Simulation summary

Crystal; Space group; Theory; Small-sphere absorption in water over the 400–700 nm range [μm²/μm³]; Small-sphere absorption in water over the 700–1350 nm range [μm²/μm³]
Mg₂PtGa₆; C2/m, no. 12; r²SCAN; 9.5; 2.9
ScMn2Al4; I4/mmm; r²SCAN; 15; 6.3
Zn₂GaAl₃; P6₃/mmc, no. 194; r²SCAN; 2.7; 0.78
La₅PdAg₂; Pbam, no. 55; r²SCAN; 23; 4.8
YbMnSi; Pnma, no. 62; r²SCAN; 16; 4.9
TiMnGa; P6₃/mmc, no. 194; r²SCAN; 15; 5.5
Hf4InAlC2; P-3m1; r²SCAN; 15; 5.9
MgPdSn; F-43m, no. 216; r²SCAN; 41; 1.4
Y₃S₂; R-3m, no. 166; r²SCAN; 37; 7.8
Y₅Pt₂Sb; I4/mcm, no. 140; r²SCAN; 21; 6.3
Fe₅As; Cmmm, no. 65; r²SCAN; 16; 4.9
V₆FeIn; Pm-3, no. 200; r²SCAN; 12; 3.0
La₈PtAg₂; C2/m, no. 12; r²SCAN; 21; 3.7
BaRhP; Cmce, no. 64; r²SCAN; 20; 4.6
Ho₂Au; Pnma, no. 62; r²SCAN; 20; 5.7
Sc₂NiRh; P4/mmm, no. 123; r²SCAN; 21; 7.3